Computed values

Q: What does r2SCAN+rVV10 shifted to the HSE06 gap give for RbNaInBr3 (space group P21/m)?
A: The direct absorption onset at α = 1 μm⁻¹ is 3.98 eV, the calculated absorption threshold measured from the band-gap energy is 0.28 eV, the direct absorption onset at α = 10 μm⁻¹ is 4.19 eV, the absorption coefficient at 589 nm from direct transitions is 0.00 per μm and the ideal solar conversion efficiency of a 0.5 micron thick PV cell without phonon-assisted absorption is 0.2 %.

Task: estimate the r2SCAN+rVV10 shifted to the HSE06 gap result for CsLaMgI6 (space group P312).
Answer: direct absorption onset at α = 1 μm⁻¹ 4.21 eV, calculated absorption threshold measured from the band-gap energy 0.02 eV, direct absorption onset at α = 10 μm⁻¹ 4.35 eV, absorption coefficient at 589 nm from direct transitions 0.00 per μm and ideal solar conversion efficiency of a 0.5 micron thick PV cell without phonon-assisted absorption 0.0 %

Task: estimate the r2SCAN+U shifted to the HSE06 gap result for LiFeF4 (space group C2/c).
Answer: direct absorption onset at α = 1 μm⁻¹ 5.34 eV, calculated absorption threshold measured from the band-gap energy 0.04 eV, direct absorption onset at α = 10 μm⁻¹ 5.43 eV, absorption coefficient at 589 nm from direct transitions 0.00 per μm and ideal solar conversion efficiency of a 0.5 micron thick PV cell without phonon-assisted absorption 0.0 %

Task: estimate the r2SCAN shifted to the HSE06 gap result for CuAlGeS4 (space group I-4).
Answer: direct absorption onset at α = 1 μm⁻¹ 3.22 eV, calculated absorption threshold measured from the band-gap energy 0.25 eV, direct absorption onset at α = 10 μm⁻¹ 3.39 eV, absorption coefficient at 589 nm from direct transitions 0.00 per μm and ideal solar conversion efficiency of a 0.5 micron thick PV cell without phonon-assisted absorption 2.5 %